compound  space group  case  theory  remark  result
beta-Ga₂O₃  C2/m, No. 12  In on the Ga site, 4i, frac. coords. 0.34 0 0.19, growth conditions minimizing the defect's E_form  r2SCAN with HSE06 band edges  -  defect formation energy at mid-gap 0.41 eV
Ca₃Si₂As₄  C2/c, No. 15  -  r2SCAN + spin-orbit coupling  -  valence-band spin splitting Δ_v 0.00 meV; k-linear spin-splitting coefficient of the valence band 0.00 eV Å; CB spin splitting 0.00 meV; conduction-band spin-splitting coefficient α 0.00 eV Å
RbLiCu2(SO4)2(OH)·H2O  Cm  -  r2SCAN+U  -  shortest H–O bond length 0.96 Å; shortest S–O bond length 1.47 Å; shortest Li–O bond length 1.87 Å; shortest Cu–O bond length 1.93 Å; shortest Rb–O bond length 2.80 Å
β-Ga₂O₃(001)–TiGe₂ interface  -  -  r2SCAN with HSE06 band edges  this method failed its lab check  Schottky barrier to the conduction band 0.05 eV; Schottky barrier to the valence band 4.13 eV
XeF₂(110) on top of Ba₃As₂O₈(011̄5)  -  -  r2SCAN+rVV10 with HSE06 band edges  -  valence band offset of XeF₂ with respect to Ba₃As₂O₈ -0.62 eV; conduction band offset of XeF₂ with respect to Ba₃As₂O₈ -3.01 eV
Rb₂CaCdF₆  Fm3̄m, No. 225  -  rev-vdW-DF2  -  computed smallest direct gap 5.388 eV
Sr3P4  Fdd2  holes  HSE06 + spin-orbit coupling  -  thermopower at 900 K for a doping level of 1e+18 cm⁻³ 759 μV/K; thermopower at 900 K for a doping level of 1e+19 cm⁻³ 566 μV/K; thermopower at 900 K for a doping level of 1e+20 cm⁻³ 367 μV/K; thermopower at 900 K for a doping level of 1e+21 cm⁻³ 167 μV/K
AgSnGe₂Se₄  Fmm2, No. 42  -  r2SCAN meta-GGA  -  plasma energy 3.06 eV; rms band velocity at the Fermi level 5.15 ×10⁵ m/s; ρλ 28.5 ×10⁻¹⁶ Ω m²; lowest Drude plasma frequency 2.90 eV; plasma frequency along the direction where it is highest 3.19 eV; ρλ product along the best axis 25.6 ×10⁻¹⁶ Ω m²
Zr₃V  Cmcm, No. 63  same cell size and shape as Nb₃V  MS1  -  density of electronic states g(E) within roughly 0.2 eV on either side of the Fermi level 1.185 states/eV per atom
K₂Ga₂As₂O  C2/m, No. 12  -  r2SCAN meta-GGA  -  m_h* along b 0.20 mₑ; effective mass of holes at 15° to the a-axis 3.8 mₑ; m* of holes at 15° from the normal to (001) 8.4 mₑ
ScPSe  Pnma, No. 62  -  r2SCAN meta-GGA  -  shortest P–P distance 2.31 Å; shortest Sc–Se bond length 2.76 Å
Ti4SiO  P2/m  -  r2SCAN meta-GGA  -  minimum optical phonon frequency ω_min at the Γ point (imaginary modes negative) -26.27 1/cm
Pb₄CGe₃  P3m1, No. 156  -  DFT-LDA  -  formation energy from the elements 0.6 eV per atom
Ba2Pt2Al  C2/c  -  r2SCAN meta-GGA  -  volume-specific absorption cross-section σ_abs/V of a small sphere in H₂O (400–700 nm) 25 μm²/μm³; volume-specific absorption cross-section σ_abs/V of a small sphere in H₂O (700–1350 nm) 5.3 μm²/μm³
LaZrNbN3  P21/m  -  r2SCAN meta-GGA  -  Re ε_r at 633 nm wavelength 6.0; ε_2 at 633 nm 9.2
ThZn4  I4/mmm  -  r2SCAN meta-GGA  -  shortest Zn–Zn distance 2.42 Å; shortest Th–Zn bond length 3.24 Å